Os2Si3 (space group Pbcn), As on Si's site, site 8d at 0.13 0.4 0.4 by r²SCAN with HSE06 band edges => charge-state transition level (+/0) referenced to the VBM 1.42 eV, donor ionization energy (+/0) 0.00 eV